Simulation summary

| Formula | Symmetry | Functional | Fermi-level density of states [per eV per atom] |
|---|---|---|---|
| Hf2In5 | P4/mbm | DFT-r2SCAN | 0.46 |
| Au2Ca3Sb2 | C2/m, No. 12 | r2SCAN+rVV10 | 0.32 |
| MoVC | P3m1, No. 156 | DFT-r2SCAN | 0.47 |
| Nb2YbLiO6F | I-4m2, No. 119 | DFT-r2SCAN | 0.51 |
| V2S3 | P21/c, No. 14 | DFT-r2SCAN | 0.26 |
| VSbSe | C2/m, No. 12 | r2SCAN+rVV10 | 0.38 |
| Zn2Rh3Ba | P6/mmm, No. 191 | DFT-r2SCAN | 0.72 |
| Mg2RhGa3 | C2/c | DFT-r2SCAN | 0.22 |
| Cr3W3B4 | Amm2, No. 38 | DFT-r2SCAN | 0.42 |
| Ru4ZrSi2 | Pnma, No. 62 | DFT-r2SCAN | 0.22 |
| Y3Pt4Ga7 | C2/m | DFT-r2SCAN | 0.43 |
| MnFe2CoP2 | Pmc21 | DFT-r2SCAN | 0.17 |
| Zr5Hf2Sc2 | C2/m, No. 12 | DFT-r2SCAN | 1.37 |
| Ni4Sc3Ge4 | Immm, No. 71 | DFT-r2SCAN | 0.46 |
| Sn2Sr3N2 | P21/m, No. 11 | r2SCAN+rVV10 | 0.19 |
| Mg4HfNb3N8 | R-3m | DFT-r2SCAN | 0.25 |